Computed values

At the r2SCAN+rVV10 level, monoclinic La4SbTe2S in P2/m, no. 10 shows a resistivity times mean free path along worst axis of 38.7 ×10⁻¹⁶ Ω m².
At the DFT (r2SCAN) level, hexagonal Zr2V3Pt in P63/mmc, no. 194 shows a resistivity times mean free path along worst axis of 24.6 ×10⁻¹⁶ Ω m².